Simulation summary

According to HSE06 hybrid DFT, ordered Zn0.75Hg0.25Se (Amm2, orthorhombic) (remark: doubtful: it includes the strain energy of another functional's geometry) has a formation energy referenced to the P42/mnm phases of HgSe and ZnSe of 16.98 meV per atom.